Computed values

compound, symmetry, theory, result
beta-SnTe, -, DFT (PBEsol), cell volume (Z = 4) 248.9 Å³; volume per atom 31.11 Å³
BiNbO4, I41/amd, LDA+U, volume of the unit cell 371.2 Å³; number of atoms in the cell 24; volume per atom 15.47 Å³
AlMgZn, F-43m, r²SCAN+rVV10, cell volume V (12 atoms) 228.0 Å³
chalcopyrite CdGeP2, I-42d, DFT-LDA, volume of the conventional unit cell (Z = 4) 349.0 Å³
Ba2Sr7, P-31m, r2SCAN meta-GGA, volume of the unit cell 532.7 Å³; number of formula units Z 1
CrRu4V5, P4/mmm, r2SCAN meta-GGA, volume of the conventional unit cell 132.3 Å³; number of formula units Z 1; volume per atom 13.23 Å³
AuBCaF10, P3, r²SCAN+rVV10, unit-cell volume (13 atoms) 196.8 Å³; volume per atom 15.14 Å³
B3Cr2, Cmcm, r2SCAN meta-GGA, volume of the conventional unit cell 161.6 Å³; number of atoms in the cell 20
CdMg5Te6, Cm, r2SCAN meta-GGA, volume of the unit cell 815.7 Å³; number of atoms in the cell 24
CoCu3Ni2Sn6, R-3, HISS, "unit cell volume (hexagonal axes, 36 atoms) 629.2 Å³; volume per atom 17.48 Å³"
O5RaSn2, P21/c, HSE06 hybrid DFT, unit cell volume 486.1 Å³; number of atoms in the cell 32
GeY, Pnma, r2SCAN meta-GGA, cell volume V 181.6 Å³; number of atoms in the cell 8